First-principles data

With r2SCAN+rVV10 shifted to the HSE06 gap, we obtain for Rb₃P₂Br₉ (P3̄m1, No. 164) a refractive index at long wavelengths of 2.34, an electronic permittivity of 5.50, a refractive index at 589 nm of 2.82, a birefringence at long wavelengths of 0.012, a birefringence at 589 nm of 0.144 and an onset of direct absorption at 1 per μm of 2.08 eV. Calculations on C₁₃H₁₅NO₆ (P1̄, No. 2) with r2SCAN+rVV10 yield a computed least direct gap of 3.03 eV. Calculations on S on F's site in Na5Nd4Si4O16F (I-4) with HSE06 (remark: further charges may be stable; 4f levels left out) yield a transition level above valence band (+3/+1) of 1.55 eV, a transition level below conduction band (+3/+1) of 4.77 eV, a transition level above valence band (+1/-1) of 2.41 eV and a transition level below conduction band (+1/-1) of 3.91 eV. Calculations on In2Te (P-3m1) with r2SCAN+rVV10 yield a volume of 30.1 Å³/atom. With r2SCAN, we obtain for ScSrGe (P4/nmm, No. 129) a quadrupole coupling size (Sc) of 5.03 MHz, a highest NQR line (Sc) of 1.08 MHz, a field gradient Vzz (Ge) of 2.91 ×10²¹ V/m², a field gradient's asymmetry (Ge) of 0.00, a quadrupole coupling size (Ge) of 13.8 MHz and a highest NQR line (Ge) of 2.29 MHz. With r2SCAN, we obtain for Rh₈LaCa₃ (R3m, No. 160) a width of hyperbolic range of 0.00 eV and a mean interband ε2 from 800 to 2500 nm of 51. With r2SCAN, we obtain for YCuMgSe3 (Cmcm) an electron mass (along a) of 0.37 m_e, an electron mass (along c) of 2.0 m_e and an electron mass (along b) of 2.5 m_e. With phonons at Γ and the response to a field (r2SCAN+rVV10), we obtain for Sn₅BaS₆ (P2₁, No. 4) (temperature: 600, bands: hse06, carriers: holes, doping: 19) a static permittivity, as AMSET was given it of 38.2 and a polar phonon's effective energy of 23 meV. With r2SCAN+rVV10, we obtain for 2H-gallium monosulfide(0001) surface (outermost layer S, subsurface Ga, from the bulk band edges) a surface ionization energy of 5.78 eV. Experimentally, GaS (P63/mmc) has a surface ionisation energy of 6.5 eV. With r2SCAN, we obtain for Ga₄Ni₅Y₂ (Fmmm, No. 69) a mean Bader basin volume (Y) of 15.8 Å³, a mean Bader basin volume (Ni) of 15.8 Å³ and a mean Bader basin volume (Ga) of 15.6 Å³. With B3PW91, we obtain for BiSb3P4S4 (P1) a computed smallest direct gap of 1.946 eV. Calculations on θ-MnN (I4/mmm) (+3% uniaxial strain along [110]) with r2SCAN yield a volume of 9.3 Å³/atom.